| crystal | symmetry | method | remark | result | measured |
|---|---|---|---|---|---|
| Cs<sub>2</sub>Cu<sub>2</sub>GeBr<sub>6</sub> | C2/m | r²SCAN+rVV10 | - | energy above the convex hull 45 meV per atom; E<sub>coh</sub> 3.10 eV per atom; calculated density 4.53 g/cm^3 | - |
| Rb3Tm2ScTe6 | C2/m | r²SCAN+rVV10 | 4f levels left out | energy above the convex hull 1 meV per atom; calculated density 5.54 g/cm^3 | - |
| NiCo3O8 | C2/m | r²SCAN+U | - | energy above the convex hull 213 meV per atom; calculated density 4.95 g/cm^3 | - |
| RbSiAsS<sub>4</sub> | P2<sub>1</sub>/m | r²SCAN+rVV10 | - | energy above the convex hull 43 meV per atom; E<sub>coh</sub> 3.78 eV per atom; calculated density 2.92 g/cm^3 | - |
| Na<sub>2</sub>LaTcN<sub>4</sub> | Pmn2<sub>1</sub> | DFT-r2SCAN | - | energy above the convex hull 8 meV per atom; E<sub>coh</sub> 4.61 eV per atom; calculated density 4.19 g/cm^3 | - |
| NaInPu<sub>2</sub>Cl<sub>8</sub> | P2/m | r²SCAN+rVV10 | - | energy above the convex hull 90 meV per atom; E<sub>coh</sub> 3.92 eV per atom; calculated density 4.19 g/cm^3; heat of formation with spin-orbit effects included -2.094 eV per atom | - |
| RbNa<sub>3</sub>Ag<sub>2</sub>Bi<sub>2</sub> | Pm | r²SCAN+rVV10 | - | energy above the convex hull 54 meV per atom; E<sub>coh</sub> 2.27 eV per atom; calculated density 5.45 g/cm^3; heat of formation with spin-orbit effects included -0.303 eV per atom | - |
| C<sub>4</sub>H<sub>2</sub>N<sub>5</sub>NaO | P2<sub>1</sub>/c | r²SCAN+rVV10 | - | energy above the convex hull 321 meV per atom; E<sub>coh</sub> 5.01 eV per atom; calculated density 1.53 g/cm^3 | - |
| Cd<sub>2</sub>O(OH)<sub>2</sub> | P-3m1 | r²SCAN+rVV10 | - | energy above the convex hull 30 meV per atom; E<sub>coh</sub> 3.46 eV per atom; calculated density 5.99 g/cm^3 | - |
| AgBiSe2 | R-3m | r²SCAN+rVV10 | - | energy above the convex hull 150 meV per atom; E<sub>coh</sub> 2.96 eV per atom; calculated density 6.25 g/cm^3; heat of formation with spin-orbit effects included -0.103 eV per atom | AgBiSe2 (P-3m1): density 7.95 g/cm³ (300 K, X-ray density), formation enthalpy -0.244 eV/atom (298 K, EMF) |
| Ba<sub>3</sub>OsN<sub>3</sub> | P6<sub>3</sub>/m | DFT-r2SCAN | - | energy above the convex hull 0.0 meV per atom; E<sub>coh</sub> 4.79 eV per atom; calculated density 6.58 g/cm^3; heat of formation with spin-orbit effects included -0.698 eV per atom | - |
| TlCuAsCl6 | C2 | r²SCAN+rVV10 | - | energy above the convex hull 67 meV per atom; E<sub>coh</sub> 2.82 eV per atom; calculated density 3.90 g/cm^3; heat of formation with spin-orbit effects included -0.861 eV per atom | - |
| Na<sub>3</sub>Tl<sub>3</sub>HgBr<sub>8</sub> | R-3m | r²SCAN+rVV10 | - | energy above the convex hull 47 meV per atom; E<sub>coh</sub> 2.71 eV per atom; calculated density 5.29 g/cm^3; heat of formation with spin-orbit effects included -1.139 eV per atom | - |
| NaIn(IO<sub>3</sub>)<sub>4</sub> | P2<sub>1</sub>/c | r²SCAN+rVV10 | - | energy above the convex hull 0.0 meV per atom; E<sub>coh</sub> 3.20 eV per atom; calculated density 5.21 g/cm^3; heat of formation with spin-orbit effects included -0.756 eV per atom | - |
| C<sub>18</sub>H<sub>14</sub>N<sub>4</sub>O<sub>2</sub> | P-1 | r²SCAN+rVV10 | - | energy above the convex hull 203 meV per atom; E<sub>coh</sub> 5.27 eV per atom; calculated density 1.55 g/cm^3 | - |
| C<sub>7</sub>H<sub>9</sub>CuNO<sub>7</sub>P<sub>2</sub> | P-1 | r²SCAN+rVV10 | - | energy above the convex hull 208 meV per atom; E<sub>coh</sub> 4.86 eV per atom; calculated density 2.35 g/cm^3 | - |
| SmHoY2N4 | P2/m | DFT-r2SCAN | 4f levels left out | energy above the convex hull 13 meV per atom; calculated density 7.63 g/cm^3 | - |
| YAlSe<sub>3</sub> | Pm | r²SCAN+rVV10 | - | energy above the convex hull 64 meV per atom; E<sub>coh</sub> 4.77 eV per atom; calculated density 3.78 g/cm^3 | - |
| Li<sub>2</sub>AgAlF<sub>6</sub> | R3 | DFT-r2SCAN | - | energy above the convex hull 46 meV per atom; E<sub>coh</sub> 4.52 eV per atom; calculated density 3.96 g/cm^3 | - |
| ThSnTe3 | P21/m | r²SCAN+rVV10 | - | energy above the convex hull 21 meV per atom; E<sub>coh</sub> 4.41 eV per atom; calculated density 7.20 g/cm^3; heat of formation with spin-orbit effects included -0.937 eV per atom | - |
| La<sub>2</sub>O<sub>2</sub>ICl | P4mm | DFT-r2SCAN | - | energy above the convex hull 23 meV per atom; E<sub>coh</sub> 5.95 eV per atom; calculated density 5.62 g/cm^3; heat of formation with spin-orbit effects included -3.266 eV per atom | - |
| Rb<sub>2</sub>Mn(HPO<sub>4</sub>)(H<sub>2</sub>PO<sub>4</sub>)F<sub>2</sub> | P2<sub>1</sub> | r²SCAN+U | - | energy above the convex hull 0.0 meV per atom; calculated density 3.34 g/cm^3 | - |
| Si<sub>2</sub>BP | I-42d | DFT-r2SCAN | - | energy above the convex hull 38 meV per atom; E<sub>coh</sub> 4.93 eV per atom; calculated density 2.67 g/cm^3 | - |
| CaMn6SiO12 | I41/acd | r²SCAN+U | - | energy above the convex hull 0.0 meV per atom; calculated density 4.59 g/cm^3 | density 4.65 g/cm³ (neltnerite, X-ray cell) |
| AlCl5 | Cm | r²SCAN+rVV10 | - | energy above the convex hull 117 meV per atom; E<sub>coh</sub> 2.91 eV per atom; calculated density 2.08 g/cm^3 | - |
| Ra<sub>2</sub>CrNpO<sub>6</sub> | Fm-3m | r²SCAN+U | - | energy above the convex hull 0.0 meV per atom; calculated density 9.38 g/cm^3; heat of formation with spin-orbit effects included -3.094 eV per atom | - |
| KLi<sub>2</sub>AcI<sub>6</sub> | R3 | r²SCAN+rVV10 | - | energy above the convex hull 58 meV per atom; E<sub>coh</sub> 3.24 eV per atom; calculated density 4.47 g/cm^3; heat of formation with spin-orbit effects included -1.549 eV per atom | - |
| CsNaCoBr<sub>4</sub> | P2<sub>1</sub>/m | r²SCAN+U+rVV10 | - | energy above the convex hull 36 meV per atom; calculated density 3.90 g/cm^3 | - |
| Fr<sub>3</sub>(NH<sub>3</sub>)<sub>4</sub>F<sub>3</sub> | I-43d | DFT-r2SCAN | - | energy above the convex hull 0.0 meV per atom; calculated density 4.64 g/cm^3; heat of formation with spin-orbit effects included -1.018 eV per atom | - |
| Cs<sub>2</sub>Li<sub>2</sub>SiO<sub>4</sub> | P-1 | DFT-r2SCAN | - | energy above the convex hull 0.0 meV per atom; E<sub>coh</sub> 4.66 eV per atom; calculated density 4.30 g/cm^3 | - |
| tetragonal CsPb<sub>2</sub>Cl<sub>5</sub> | I4/mcm | r²SCAN+rVV10 | - | energy above the convex hull 0.0 meV per atom; E<sub>coh</sub> 3.40 eV per atom; calculated density 5.08 g/cm^3; heat of formation with spin-orbit effects included -1.633 eV per atom | - |
| Cs<sub>2</sub>NaNpBr<sub>6</sub> | Fm-3m | r²SCAN+rVV10 | - | energy above the convex hull 17 meV per atom; E<sub>coh</sub> 3.63 eV per atom; calculated density 4.52 g/cm^3; heat of formation with spin-orbit effects included -1.960 eV per atom | - |